Reported measurements

As measured, ZrNi2Sn (Fm-3m, Heusler) is found to have a Sommerfeld coefficient of 8.4 mJ/(mol K²). As measured, CeIrGe3 is found to have a Sommerfeld coefficient of 80 mJ/(mol K²).